First-principles data

We ran PBEsol+DMFT on B2 AlCo (Pm-3m) and found that its γel is 2.102 mJ/(mol K²).

When monoclinic Y6RhSe5 (yttrium rhodium selenide) (C2/m, No. 12) is calculated with r2SCAN, the energy above the hull (EAH) is 0.0 meV per atom, the cohesive energy Ec is 5.42 eV/atom, the total density of states (TDOS) at EF is 0.57 per eV per atom, the band-structure Sommerfeld coefficient γ_band is 16.1 mJ/(mol K²) and the ρ is 5.85 g/cm³.

When monoclinic Y6P3TeS2 (C2/m, No. 12) is calculated with r2SCAN, the energy above the hull (EAH) is 39 meV per atom, the cohesive energy Ec is 5.58 eV/atom, the total density of states (TDOS) at EF is 0.33 per eV per atom, the band-structure Sommerfeld coefficient γ_band is 9.4 mJ/(mol K²), the ρ is 4.83 g/cm³ and the SOC-corrected formation energy is -1.994 eV/atom.

When rhombohedral Ti3Fe8Ge (titanium iron germanide) (R3m, No. 160) is calculated with r2SCAN, the energy above the hull (EAH) is 91 meV per atom, the cohesive energy Ec is 4.76 eV/atom, the total density of states (TDOS) at EF is 0.54 per eV per atom, the band-structure Sommerfeld coefficient γ_band is 15.4 mJ/(mol K²) and the ρ is 6.97 g/cm³.

When tetragonal Ta4FeP (tantalum iron phosphide) (P4/mcc, No. 124) (+2.4% equibiaxial strain in (001)) is calculated with PBEsol+DMFT, the γel is 15.108 mJ/(mol K²).

When monoclinic CePa2Pu3P6 (cerium protactinium plutonium phosphide) (C2/m, No. 12) is calculated with r2SCAN, the energy above the hull (EAH) is 2 meV per atom, the cohesive energy Ec is 5.46 eV/atom, the total density of states (TDOS) at EF is 0.55 per eV per atom, the band-structure Sommerfeld coefficient γ_band is 15.5 mJ/(mol K²) and the ρ is 9.04 g/cm³.

When orthorhombic Zr3Rh2Si3 (zirconium rhodium silicide) (Cmcm, No. 63) is calculated with r2SCAN, the energy above the hull (EAH) is 16 meV per atom, the cohesive energy Ec is 6.34 eV/atom, the total density of states (TDOS) at EF is 0.65 per eV per atom, the band-structure Sommerfeld coefficient γ_band is 12.16 mJ/(mol K²) and the ρ is 7.06 g/cm³.

We ran PBEsol+DMFT on hexagonal La3RhZn3SnGe (P-6, No. 174) and found that its γel is 9.351 mJ/(mol K²).

We ran r2SCAN+U on tetragonal Sr2CeTi2O7 (strontium cerium titanium oxide) (I4/mmm, No. 139) and found that its energy above the hull (EAH) is 27 meV per atom, its total density of states (TDOS) at EF is 0.21 per eV per atom, its band-structure Sommerfeld coefficient γ_band is 5.9 mJ/(mol K²) and its ρ is 5.55 g/cm³.

When triclinic Sr2CdTcO6 (strontium cadmium technetium oxide) (P-1, No. 2) is calculated with r2SCAN, the energy above the hull (EAH) is 23 meV per atom, the cohesive energy Ec is 5.01 eV/atom, the total density of states (TDOS) at EF is 0.15 per eV per atom, the band-structure Sommerfeld coefficient γ_band is 3.4 mJ/(mol K²) and the ρ is 5.92 g/cm³.

We ran PBEsol+DMFT on tetragonal intermetallic Pd5Ag4 (I4/m, No. 87) and found that its γel is 11.898 mJ/(mol K²).

When non-crystalline GeSiAsTe (atomic ratio Ge:Si:As:Te = 11:11:30:48) is calculated with r2SCAN+rVV10 (remark: a learned potential made the glass), the phonon contribution to the entropy at 300 K is 5.10 k_B per atom and the zero-point energy per atom is 26.4 meV per atom.

We ran r2SCAN+rVV10 on monoclinic Cs(NH3)2Te (C2/c, No. 15) and found that its energy above the hull (EAH) is 18 meV per atom, its cohesive energy Ec is 3.18 eV/atom, its total density of states (TDOS) at EF is 0.013 per eV per atom, its band-structure Sommerfeld coefficient γ_band is 0.3 mJ/(mol K²), its ρ is 3.31 g/cm³ and its SOC-corrected formation energy is -0.493 eV/atom.

We ran r2SCAN on orthorhombic intermetallic Ca2Rh5Sn4 (Fmmm, No. 69) and found that its energy above the hull (EAH) is 54 meV per atom, its cohesive energy Ec is 4.61 eV/atom, its total density of states (TDOS) at EF is 0.40 per eV per atom, its band-structure Sommerfeld coefficient γ_band is 10.4 mJ/(mol K²), its ρ is 7.62 g/cm³ and its SOC-corrected formation energy is -0.571 eV/atom.

We ran PBEsol+DMFT on HfTiFe4 (F-43m) and found that its γel is 65.04 mJ/(mol K²).

When cubic CrMnRhSi (chromium manganese rhodium silicide) (F-43m, No. 216) is calculated with r2SCAN, the energy above the hull (EAH) is 62 meV per atom, the cohesive energy Ec is 4.69 eV/atom, the total density of states (TDOS) at EF is 0.38 per eV per atom, the band-structure Sommerfeld coefficient γ_band is 3.56 mJ/(mol K²) and the ρ is 7.74 g/cm³.

We ran r2SCAN on orthorhombic intermetallic Zr2Ni4Al3 (Cmce, No. 64) and found that its energy above the hull (EAH) is 85 meV per atom, its cohesive energy Ec is 5.10 eV/atom, its total density of states (TDOS) at EF is 0.77 per eV per atom, its band-structure Sommerfeld coefficient γ_band is 16.29 mJ/(mol K²) and its ρ is 6.40 g/cm³.

When a (10-10)-oriented surface of hexagonal Hf2NiAsP (P63/mmc, No. 194) (film thickness 6.5 Å) is calculated with PBEsol+DMFT, the γel is 3.500 mJ/(mol K²).

When hexagonal intermetallic SmCo3Ga2 (P6/mmm, No. 191) is calculated with r2SCAN, the energy above the hull (EAH) is 113 meV per atom, the total density of states (TDOS) at EF is 0.60 per eV per atom, the band-structure Sommerfeld coefficient γ_band is 8.52 mJ/(mol K²), the ρ is 8.56 g/cm³ and the net magnetic moment excluding 4f moments is 0.00 μB per formula unit.

When monoclinic SrY5Te6 (strontium yttrium telluride) (C2/m, No. 12) is calculated with r2SCAN+rVV10, the energy above the hull (EAH) is 47 meV per atom, the cohesive energy Ec is 4.83 eV/atom, the total density of states (TDOS) at EF is 0.47 per eV per atom, the band-structure Sommerfeld coefficient γ_band is 13.2 mJ/(mol K²), the ρ is 6.00 g/cm³ and the SOC-corrected formation energy is -1.598 eV/atom.

We ran PET-OMAD-S (machine-learned potential) on tetragonal Ba2ZrSnO6 (barium zirconium tin oxide) (I4/m, No. 87) and found that its S at 298.15 K is 249.5 J/(mol K).

We ran PBEsol+DMFT on a (001)-oriented surface of monoclinic intermetallic Hf2CoNi6 (C2/m, No. 12) (film thickness 5.9 Å) and found that its γel is 52.092 mJ/(mol K²).

When tetragonal intermetallic ZrTiPdIn (P4mm, No. 99) is calculated with r2SCAN, the energy above the hull (EAH) is 105 meV per atom, the cohesive energy Ec is 4.65 eV/atom, the total density of states (TDOS) at EF is 0.75 per eV per atom, the band-structure Sommerfeld coefficient γ_band is 7.12 mJ/(mol K²) and the ρ is 7.99 g/cm³.

We ran PBEsol+DMFT on a (110)-oriented surface of cubic VMn2As (vanadium manganese arsenide) (Fm-3m, No. 225) (film thickness 12.0 Å) and found that its γel is 16.836 mJ/(mol K²).